Simulation summary

crystal & symmetry & case & method & remark & formation energy per atom [eV per atom] & observed \\
\hline
ordered K0.7Na0.3Cl & Cmmm & - & r²SCAN & - & -2.16 & - \\
Au2ZnZr & Fm-3m & - & r²SCAN & - & -0.51 & - \\
Co2CrNbSb2 & I-42d & - & GGA-PBE & - & -0.17 & - \\
Ga4Al6Sn & I4/mmm & - & GGA-PBE & - & 0.04 & - \\
Na9Sm6NbO16 & P2/m & - & HSE & - & -2.63 & - \\
FeK3O4 & Fmm2 & - & r2SCAN+U & - & -1.50 & - \\
BaIn2Pd3 & P6/mmm & - & r²SCAN & - & -0.69 & - \\
As3LiSi6 & Cmc21 & - & r²SCAN & - & -0.15 & - \\
Au4GaSn3Sb & R3m & - & r2SCAN+rVV10 & - & -0.08 & - \\
CaH6Ir & R3m & - & r²SCAN & - & -0.19 & - \\
ordered InGa0.5Al0.5O3 & R3 & - & GGA-PBE & doubtful: it includes the strain energy of another functional's geometry & -1.87 & - \\
Cl3FInK & P-6c2 & - & r²SCAN & - & -1.98 & - \\
FeVO4·H2O & C2/c & - & r2SCAN+U & - & -1.73 & - \\
PtO2 & I4/m & - & HSE06+D3 & - & -0.35 & PtO2 (phase not stated): formation enthalpy = -134 kJ/mol (298 K) \\
Au2BaS2 & I4/mmm & - & GGA-PBE & - & -0.70 & - \\
La6Ga2As7 & R-3 & no spin & r²SCAN & - & -1.50 & - \\